DFT results

1. Ba2CaUO6 (space group P2_1/c), holes: HSE06 + SOC Seebeck coefficient S at T = 900 K and doping concentration 1e+18 cm⁻³ 815 μV K⁻¹, Seebeck coefficient S at T = 900 K and doping concentration 1e+19 cm⁻³ 616 μV K⁻¹, Seebeck coefficient S at T = 900 K and doping concentration 1e+20 cm⁻³ 418 μV K⁻¹, Seebeck coefficient S at T = 900 K and doping concentration 1e+21 cm⁻³ 217 μV K⁻¹
2. CrIr3 (space group Pm-3m), (221) surface: r2SCAN work function Φ 4.81 eV
3. TaAu (space group P4/mmm): EAM (force field) (remark: doubtful: it relaxed to a cell whose proportions differ from the given one's by over 8%) lowest optical-branch frequency at the BZ center (negative for an imaginary mode) 56.47 cm⁻¹
4. 2H-copper scandium oxide (space group P6_3/mmc), calculated at 300 K: r2SCAN median free path ℓ of the phonons that carry heat 96 nm, median vg (heat carriers) 4.0 km/s, median relaxation time of heat-carrying phonons 26 ps
5. NSe2 (space group P1): r2SCAN+rVV10 calculated hydrostatic deformation potential of the lowest direct gap (dE/d ln V) 0.94 eV, bulk modulus 4.8 GPa
6. TaO2 (110) [P4_2/mnm]/AgLaOS (001) [P4/nmm] interface: r2SCAN+rVV10 minimum interfacial distance 2.29 Å, interface dipole Δ -0.60 eV
7. Cu3Au-type TiPt3, ε_[110] = -2%, uniaxial: r2SCAN volumetric mass density 17.54 g/cm3, average nearest-neighbour interatomic distance 2.720 Å, min. Pt–1NN distance 2.720 Å, longest Pt bond length in the first coordination shell 2.781 Å, average strain perpendicular to the loading direction 0.586 %
8. Ru3Ga2Al (space group Cmmm), (1 0 0) slab, 4.2 Å thick layer: HSE06 density of states N(E) averaged over approximately EF ± 0.2 eV 0.525 states/eV per atom
9. YSc5WO12 (space group P1), under biaxial strain of +2% in the (001) plane: HSE06 calculated bandgap energy 4.62 eV
10. LaUO4 (space group R-3m): r2SCAN+U me* (DOS) 14 m_0, effective DOS Nc (T = 300 K) 1.3e+21 per cm³, energy offset of the next same-spin conduction band 0.07 eV, valence-band hole effective mass 4.7 m_0, hole DOS mass mdh 7.7 m_0, effective density of states at the valence band edge at 300 K 5.3e+20 per cm³
11. AlCo3 (space group Pm-3m), spins parallel: PBEsol atomic volume 11.0 Å3/atom
12. CaAuMnSi2 (space group I-4m2): optB88-vdW atomic volume 18.0 Å3/atom
13. Ba5I2O12 (space group Pnma): r2SCAN average Bader charge of Ba 1.63 e, average Bader charge of I 3.60 e, average Bader charge of O -1.28 e
14. LuMn2O5 (space group Pbam): r2SCAN+U c-axis hole effective mass 4.3 m_0, mh* (∥ a) 5.4 m_0
15. ScMnNiSi2 (space group I-4m2): r2SCAN zz component of the Si electric-field-gradient tensor in its principal axis system -1.67 ×10²¹ V/m², (Vxx − Vyy)/Vzz at the Si site 0.23
16. Cs4AgAuBr2 (space group I4/mmm): r2SCAN+rVV10 me* (DOS) 1.5 m_0, effective DOS Nc (T = 300 K) 4.4e+19 per cm³, energy separation between the two lowest conduction bands 0.00 eV, valence-band hole effective mass 0.66 m_0, hole DOS mass mdh 1.1 m_0, effective density of states at the valence band edge at 300 K 2.9e+19 per cm³
17. In6AlP5Sb2 (space group R3m), (0001) plane strained biaxially by +2.4%, remaining dimensions unchanged: MS-B86bl calculated bandgap energy 0.00 eV
18. Mn2TeSe2 (space group Immm): r2SCAN elastic stiffness C44 9.5 GPa, elastic stiffness C55 32.8 GPa, elastic stiffness C66 19.1 GPa
19. Na2Cu2MnSe4 (space group C2/m): r2SCAN + SOC orbital magnetic moment of copper with spins along the b axis -0.001 μB
20. Rb2ZrBr5I (space group I4mm): PBEsol atomic volume 34.9 Å3/atom
21. Rb2AuSbS4 (space group Pbcm): r2SCAN+rVV10 calculated bandgap energy 1.74 eV
22. CaPbMo2O8 (space group P-3m1): HSE06 calculated bandgap energy 4.73 eV
23. In3GaN4 (space group Cm): r2SCAN + SOC (remark: The undoped crystal's own electrons and holes change the coefficient by 10 μV/K or more up to 10¹⁹ per cm³ at 600 K and up to 10²⁰ at 900 K, and the second set's often at heavier doping and lower temperature too. Those values, of which some even have their sign reversed, hang on the gap, and on giving electrons and holes the same relaxation time. r2SCAN usually makes a gap too narrow. HSE06 gives these bands a gap of 1.02 eV) Seebeck coefficient at zero doping and T = 300 K -470 μV K⁻¹, Seebeck coefficient at zero doping and T = 600 K -232 μV K⁻¹, Seebeck coefficient at zero doping and T = 900 K -160 μV K⁻¹
24. Ba3BiI3 (space group Pm-3m): r2SCAN+rVV10 shifted to the HSE06 gap refractive index in the long-wavelength limit 2.35, optical dielectric constant 5.51, refractive index at 589 nm 2.33, direct absorption onset at α = 1 μm⁻¹ 1.31 eV, calculated excess of the optical onset over the energy gap 0.01 eV, direct absorption onset at α = 10 μm⁻¹ 1.84 eV